First-principles data

1. Ag2CuAsS4 (space group I-4): HSE06 hybrid DFT unit-cell volume 341.3 Å³, number of formula units Z 2